Calculated properties

crystal & symmetry & functional & result \\
\hline
C2SY2 & C2/c, no. 15 & DFT-r2SCAN & shortest C–C bond length 1.32 Å; shortest Y–C distance 2.33 Å; shortest Y–S distance 2.82 Å \\
NpO6Ra3 & C2/m, no. 12 & r2SCAN+U & shortest Np–O distance 2.07 Å; shortest Ra–O distance 2.68 Å \\
AuF6Sn & P-1, no. 2 & r2SCAN+rVV10 & shortest Sn–F distance 1.92 Å; shortest Au–F distance 2.12 Å \\
KO3Sb & R-3, no. 148 & DFT-r2SCAN & shortest Sb–O distance 2.00 Å; shortest K–O distance 2.59 Å \\
C3GaV4 & P63/mmc, no. 194 & DFT-r2SCAN & shortest V–C distance 1.99 Å; shortest V–Ga distance 2.70 Å \\
Cu3Hf2Pd3 & R32, no. 155 & DFT-r2SCAN & shortest Pd–Cu distance 2.49 Å; shortest Hf–Cu distance 2.71 Å \\
Al5CoIr4 & P4/mmm, no. 123 & DFT-r2SCAN & shortest Co–Al distance 2.49 Å; shortest Ir–Al distance 2.57 Å \\
CdCl6MgMn & P42nm, no. 102 & r2SCAN+U & shortest Mg–Cl distance 2.50 Å; shortest Mn–Cl distance 2.53 Å; shortest Cd–Cl distance 2.62 Å \\